crystal  functional  shortest distance across [Å]  interface dipole [eV]
P63/mmc Zr(0001) on P-3m1 Nd2O2S(0001)  r2SCAN+rVV10  2.06  1.92
face-centered cubic Au (111)/palmierite-type Sr$_{3}$V$_{2}$O$_{8}$ (0001)  r2SCAN+rVV10  2.92  1.67